Formula; Space group; Theory; Remark; Result
ScZr7; P-6m2; r²SCAN; -; "calculated density 6.02 g/cc; decomposition energy (negative if stable) 18 meV per atom; crystal binding energy relative to isolated atoms 5.47 eV/atom; density of states at the Fermi energy 0.65 per eV per atom"
Zn2PN3; P63mc; r²SCAN; -; "calculated density 5.39 g/cc; decomposition energy (negative if stable) 51 meV per atom; crystal binding energy relative to isolated atoms 3.94 eV/atom"
As13Ge21Se66 glass; -; a learned potential; -; "mass density (ρ) 4.003 g/cc; atom density 31.265 atoms/nm³; average coordination number 2.559"
P28S5; Pc; r2SCAN+rVV10; -; "calculated density 2.39 g/cc; decomposition energy (negative if stable) 41 meV per atom; crystal binding energy relative to isolated atoms 3.49 eV/atom"
amorphous GeSe4; -; r2SCAN+rVV10; a learned potential made the glass; mass density (ρ) 4.14 g/cc
Ti2Nb3C; C2/m; r²SCAN; -; "calculated density 6.83 g/cc; decomposition energy (negative if stable) 42 meV per atom; crystal binding energy relative to isolated atoms 6.38 eV/atom; density of states at the Fermi energy 0.97 per eV per atom"
La12Co6Sn; Im-3; r²SCAN; -; calculated density 6.70 g/cc
Ba2AlNbO6; Fm-3m; r²SCAN; -; "calculated density 6.42 g/cc; decomposition energy (negative if stable) 10 meV per atom; crystal binding energy relative to isolated atoms 6.34 eV/atom"
Y3NiHfN5; R3m; r²SCAN; -; "calculated density 6.08 g/cc; decomposition energy (negative if stable) 266 meV per atom; crystal binding energy relative to isolated atoms 6.09 eV/atom"
Si0.87Ca0.13OxNy glass (N/(N+O) = 0.66); -; r2SCAN+rVV10; a learned potential made the glass; mass density (ρ) 2.81 g/cc
Zn2GeSe4; I-42m; r2SCAN+rVV10; -; "calculated density 5.14 g/cc; decomposition energy (negative if stable) 5 meV per atom; crystal binding energy relative to isolated atoms 3.20 eV/atom"
Ga0.65In0.35O1.5 glass; -; r2SCAN+rVV10; a learned potential made the glass; "mass density (ρ) 5.892 g/cc; Young's modulus 115.617 GPa; average cation coordination number 4.962; mean bond length 1.994 Å; per-atom formation energy -1.927 eV/atom"